Computed values

Sc6Sb3AsSe2 (C2/m)
functional: r2SCAN+D3(BJ)
unit cell volume: 537.9 Å³
number of atoms in the cell: 24

CrHf3N4 (Pm-3m)
functional: r2SCAN meta-GGA
unit cell volume (Z = 1): 89.00 Å³